Computed values

a calculation of masses (PBEsol's bands fitted to HSE06's, without spin-orbit coupling) run on InCl (indium(I) chloride) (Cmcm, no. 63) finished: complexity factor of the electrons in HSE06 = 2.1, density-of-states mass of the electrons in HSE06 = 0.47 mₑ, electron mass in HSE06, in the lightest direction = 0.18 mₑ, electron mass in HSE06, in the heaviest direction = 0.39 mₑ, least vertical distance from the electrons' band to the next, near its edge, in HSE06 = 1.14 eV, assured complexity factor of the electrons in HSE06 = 2.1